First-principles data

According to r2SCAN+rVV10, monoclinic K2TeCl6 has a cell volume of 511.4 Å³ and a number of formula units Z of 2.
At the DFT-LDA level, NbW2C2N (P3m1) shows a conventional cell volume of 62.00 Å³ and a number of atoms in the cell of 6.
At the GGA-PBEsol level, In2Ga3AlP4Sb2 (Cm) shows a volume of the unit cell (24 atoms) of 589.5 Å³ and a volume per atom of 24.56 Å³.
According to SevenNet-l3i5 (machine-learned potential), Ni5TlP (P4/mmm) has a unit-cell volume (7 atoms) of 89.83 Å³.
According to rVV10, Zr2S3Se (Pm) has a cell volume V of 142.2 Å³ and a number of atoms in the cell of 6.
At the GGA-PBEsol level, Mg2TiSiO6 (R3) shows a unit cell volume (hexagonal axes) of 278.7 Å³ and a number of atoms in the cell of 30.
At the PET-OMat-S (machine-learned potential) level, Ti8Ge7C (F-43m) shows a unit cell volume (Z = 4) of 1429 Å³ and a volume per atom of 22.33 Å³.
At the r²SCAN level, Sr2Pd5Si4 (Cmce) shows a unit cell volume of 831.2 Å³ and a number of atoms in the cell of 44.
At the r²SCAN level, B1 SrSe shows a conventional cell volume (Z = 4) of 247.0 Å³.
According to HISS+SOC, Zn2SnSe4 (P-42m) has a cell volume (Z = 1) of 177.7 Å³.
According to GGA-PBEsol, Nb3WO8 (Cmmm) (remark: doubtful: the cell isn't fully relaxed) has a unit cell volume of 275.8 Å³ and a number of formula units Z of 2.
According to PET-MAD-S 1.6 (machine-learned potential), TiRhPtAu (I-4m2) has a cell volume of 122.6 Å³, a number of formula units Z of 2 and a volume per atom of 15.32 Å³.
According to r2SCAN+U+rVV10, CsMoBr6 (R-3m) has a unit cell volume (hexagonal axes) of 794.9 Å³ and a number of formula units Z of 3.
At the vdW-DF3-opt2 level, hexagonal TbInO3 (P63cm) shows a unit cell volume (30 atoms) of 426.0 Å³.
At the HSE level, RaF2 (Fm-3m) shows a volume of the unit cell (Z = 4) of 262.2 Å³.
According to GGA-PBE, In3Ga3P4As2 (Cm) has a volume of the conventional unit cell of 590.4 Å³, a number of atoms in the cell of 24 and a volume per atom of 24.60 Å³.
According to r²SCAN, La2Ti3O9 (Cmmm) has a unit cell volume (28 atoms) of 350.8 Å³.
According to GGA-PBEsol, rock-salt LiCl has a volume of the unit cell of 129.8 Å³ and a number of atoms in the cell of 8.
According to PBEsol+D3(BJ), InGa2P3 (Imm2) has a cell volume V of 258.8 Å³, a number of formula units Z of 2 and a volume per atom of 21.56 Å³.
At the r²SCAN level, W3Re (P2/m) shows a conventional cell volume of 62.48 Å³ and a number of formula units Z of 1.
At the GGA-PBEsol level, Mo2RhIr (Pmmm) shows a unit cell volume of 57.60 Å³ and a number of formula units Z of 1.
At the r2SCAN+D4 level, Nb2TeSeBr6 (P2) shows a cell volume V of 597.2 Å³ and a number of atoms in the cell of 20.
At the HSE level, Sn3SeTeS (C2) (remark: doubtful: the cells may differ in a second way, such as a distortion that only some of them made, so their differences needn't come from the stated change) shows a unit cell volume of 340.5 Å³ and a number of atoms in the cell of 12.
According to DFT-LDA, HfTaZn (Ima2) has a unit-cell volume (Z = 4) of 202.7 Å³ and a volume per atom of 16.89 Å³.